Simulation summary

CsBi3S5 in Pnma by r2SCAN+rVV10 => magnetic moment 0.00 μB per formula unit
IrCo5Ni in I4mm by HSE06 (remark: another spin order may be lower) => net moment per formula unit 11.35 μB
Co2ZnGa4Ge in C2/m by r²SCAN => magnetic moment 0.00 μB/formula unit
FeCo2 in P-3m1 by r²SCAN => total spin moment 6.6 μB per formula unit
La7O7(O2)4 in Cm by r²SCAN (remark: the magnetic order is undecided) => magnetic moment 1.00 μB per formula unit
Ni3Pt7 in P4/mmm by r²SCAN (remark: the magnetic order is undecided) => net moment per formula unit 0.00 μB
Ge2MnTe4 in C2/m by rev-vdW-DF2+SOC (remark: another spin order may be lower) => net moment 3.60 μB/formula unit
SmMgZn2 in Fm-3m by r²SCAN (remark: 4f moments left out) => total spin moment 0.00 μB per formula unit
MgMo2(OH)Te4Br in P3m1 by HSE06+D3 => total magnetic moment 0.00 μB per formula unit
MnAsTe3 in R-3 by r2SCAN+rVV10 => total spin moment 0.00 μB per formula unit
SrZnAl in P6_3/mmc by r²SCAN => magnetic moment per formula unit 0.00 μB
silicon dioxide (SiO2) in R-3c by r²SCAN => total spin moment 0.00 μB/formula unit
CuMn2As2O8 in P-1 by LDA+U (remark: doubtful; other calculations of this phase find no net moment) => total spin moment 9.00 μB/formula unit
rammelsbergite (nickel diarsenide) by r2SCAN+rVV10 => net magnetic moment 0.00 μB per formula unit
In2IrO5 in Cc by r²SCAN (remark: the magnetic order is undecided) => total magnetic moment 0.31 μB/formula unit
Mn3Pt in P-4m2 by PBEsol => net magnetic moment 0.00 μB/formula unit
Ag8Te5Se3 in P1 by PBE => total magnetic moment 0.00 μB per formula unit
BaTi2O5 in C2 by HSE06 => magnetic moment per formula unit 0.00 μB
IrMo3Te5 in P31m by r2SCAN+rVV10 (remark: the magnetic order is undecided) => net moment 0.00 μB/formula unit
Tl2SiSe3 in P-1 by r2SCAN+rVV10 => total magnetic moment per formula unit 0.00 μB
CsTl2WCl8 in P2/m by r2SCAN+U+rVV10 => total spin moment 0.00 μB per formula unit
BO in I-42d by r²SCAN => net magnetic moment 0.00 μB per formula unit
Ba3Pa2PuAs6 in C2/m by r2SCAN+rVV10 => total spin moment 5.61 μB per formula unit
HfVTe in P4/nmm by r²SCAN => net moment 0.00 μB/formula unit